Calculated properties

## Co3Fe4 (space group R-3m)
DFT-r2SCAN results
fraction of the positive contribution to thermal expansion canceled by modes with negative Grüneisen parameters at 300 K (r2SCAN): 0.00 %
r2SCAN full-QHA average linear CTE at 300 K: 9.1 ppm/K
mean linear CTE mismatch with 21 × 10⁻⁶/K at 300 K (r2SCAN): 12.3 ppm/K